[HSE] aluminum carbide in P63mc, no. 186: conventional cell volume = 159.9 Å³, number of formula units Z = 2
[SCAN] hafnia in P42/nmc, no. 137: conventional cell volume (Z = 2) = 65.23 Å³, volume per atom = 10.87 Å³
[HSE] TiNi4 intermetallic in R-3m, no. 166 (remark: doubtful: the cell isn't fully relaxed): conventional cell volume (hexagonal axes) = 185.1 Å³, number of formula units Z = 3
[N12] Fe3Ge (iron germanide) in Fm-3m, no. 225: conventional cell volume = 178.1 Å³, number of atoms in the cell = 16, volume per atom = 11.13 Å³
[MACE-MPA-0 (machine-learned potential)] CdHgZn2S4 (cadmium mercury zinc sulfide) in R3m, no. 160: conventional cell volume (hexagonal axes, 24 atoms) = 559.9 Å³
[r²SCAN] Sc4CSeS2 in F222, no. 22: conventional cell volume = 556.1 Å³, number of atoms in the cell = 32
[EAM (force field)] WPd8 intermetallic in I4/mmm, no. 139: conventional cell volume (Z = 2) = 273.5 Å³
[r²SCAN] Cr4Fe5 intermetallic in I4/mmm, no. 139: conventional cell volume (18 atoms) = 206.1 Å³
[r²SCAN] Ho5O5Br3Cl2 in P4/n: conventional cell volume (60 atoms) = 1295 Å³
[LDA] NbPtGe in Pnma: conventional cell volume (12 atoms) = 187.5 Å³, volume per atom = 15.63 Å³
[r²SCAN] YbLa2Si2Te2 in P-3m1, no. 164: conventional cell volume (7 atoms) = 195.7 Å³, volume per atom = 27.95 Å³
[r2SCAN+rVV10] BiMnV2Po2 in P-3m1, no. 164: conventional cell volume (12 atoms) = 297.0 Å³
[r²SCAN] Tl4Zn3F10 in I4/mmm: conventional cell volume = 515.1 Å³, number of formula units Z = 2
[PET-OMat-S (machine-learned potential)] HgIn2Se2Te2 in C2: conventional cell volume (Z = 2) = 477.1 Å³
[r2SCAN+U] Ni2Rh2O5 (nickel rhodium oxide) in Pnma, no. 62: conventional cell volume = 367.2 Å³, number of formula units Z = 4, volume per atom = 10.20 Å³
[GGA-PBEsol] ordered Sn0.8Ge0.1Si0.1 in I-4, no. 82: conventional cell volume = 637.2 Å³, number of atoms in the cell = 20
[PET-OMat-S (machine-learned potential)] Cu2In intermetallic in Pnma, no. 62: conventional cell volume (12 atoms) = 183.5 Å³
[PET-OMat-S (machine-learned potential)] BaNi2As2 (barium nickel arsenide) in C2/m, no. 12: conventional cell volume (Z = 2) = 203.6 Å³, volume per atom = 20.36 Å³
[r2SCAN+rVV10] La4C2S in R-3m: conventional cell volume (hexagonal axes) = 540.8 Å³, number of atoms in the cell = 21
[GGA-PBE] SnTe in R3m: conventional cell volume (hexagonal axes, Z = 3) = 196.3 Å³
[r²SCAN] SrBa2TeO6 in R-3, no. 148: conventional cell volume (hexagonal axes, Z = 3) = 477.3 Å³
[GGA-PBE] AuCu2 intermetallic in P-3m1, no. 164: conventional cell volume = 43.09 Å³, number of formula units Z = 1, volume per atom = 14.36 Å³
[r2SCAN+rVV10] HfTiCu in P4/nmm: conventional cell volume (6 atoms) = 99.90 Å³
[MACE-MPA-0 (machine-learned potential)] Au3In intermetallic in I4/mmm, no. 139: conventional cell volume = 303.5 Å³, number of atoms in the cell = 16, volume per atom = 18.97 Å³
[r²SCAN] BaMgBe2F8 (barium magnesium beryllium fluoride) in C2/m, no. 12: conventional cell volume (24 atoms) = 325.9 Å³, volume per atom = 13.58 Å³
[r2SCAN+D3(BJ)-ATM] Sr2TiSnO6 (strontium titanium tin oxide) in C2/m, no. 12: conventional cell volume = 250.0 Å³, number of formula units Z = 2, volume per atom = 12.50 Å³
[PET-OMat-S (machine-learned potential)] Zr2Ni4InGa in P-3m1: conventional cell volume = 123.6 Å³, number of formula units Z = 1
[LDA] titanium(III) oxychloride in Pmmn, no. 59: conventional cell volume = 90.42 Å³, number of formula units Z = 2
[r²SCAN] ScTi2S4 in C2/m: conventional cell volume (14 atoms) = 257.3 Å³, volume per atom = 18.38 Å³
[PBE+U] SrSb2V2O9 in Aea2, no. 41: conventional cell volume (56 atoms) = 834.4 Å³, volume per atom = 14.90 Å³
[HSE] VNbRbCsN4 in F-43m, no. 216: conventional cell volume = 622.1 Å³, number of atoms in the cell = 32
[SCAN+rVV10] TaSn3SSe7 in P3m1: conventional cell volume = 298.6 Å³, number of formula units Z = 1